DFT results

| compound | symmetry | system | theory | result |
|---|---|---|---|---|
| ThSbTe | P4/nmm | - | r2SCAN+rVV10 | bulk resistivity times mean free path along the axis where the product is largest 160 ×10⁻¹⁶ Ω m² |
| FeTeS | Pmn2$_{1}$ | - | r2SCAN meta-GGA | E$_{hull}$ 167 meV/atom; cohesive energy (E$_{coh}$) 3.50 eV atom⁻¹; D$_{calc}$ 6.89 g cm⁻³; formation energy with SOC -0.195 eV atom⁻¹ |
| yttrium cobalt germanide Y$_{2}$Co$_{3}$Ge$_{5}$ | Ibam | - | r2SCAN meta-GGA | D$_{calc}$ 7.40 g cm⁻³; ΔE vs. competing phases 0 meV/atom; cohesive energy (E$_{coh}$) 4.71 eV atom⁻¹; electronic DOS g(E$_{F}$) 0.47 per eV per atom |
| Ag$_{3}$Rh$_{3}$Ir$_{6}$Al$_{4}$ intermetallic | Cm | at 6 GPa | r2SCAN meta-GGA | cell parameter a 10.69 Å; lattice constant b 7.946 Å; lattice constant c 7.173 Å; D$_{calc}$ 13.87 g cm⁻³; average nearest-neighbor distance 2.549 Å; shortest bond length from Al to its first coordination sphere 2.472 Å |